| Compound | Case | Theory | Remark | Result |
|---|---|---|---|---|
| GaN | chlorine hopping between interstitial positions, wurtzite, singly positive | DFT-HSE06 | this method missed its lab check | migration energy for three-dimensional diffusion 1.16 eV |
| ZrO2 | ruthenium hopping between interstitial positions, monoclinic, singly positive, unpaired electrons: 1 | DFT-r2SCAN | this method missed its lab check | Em in the (1 0 0) plane 2.95 eV |